HfMoSi (P4/nmm)
functional: DFT-r2SCAN
magnetic moment: 0.00 μB per formula unit

LiCaBi (P$\bar{6}$2m, #189)
functional: DFT-PBE
net moment per formula unit: 0.00 μB

KLaRu$_{2}$Se$_{6}$ (P4/mmm, #123)
functional: DFT-PBEsol
remark: doubtful; another spin order may be lower
magnetic moment: 1.89 μB/formula unit

Sr$_{2}$PoBr$_{2}$ (P$\bar{3}$m1, #164)
functional: r2SCAN+rVV10
magnetic moment: 0.00 μB per formula unit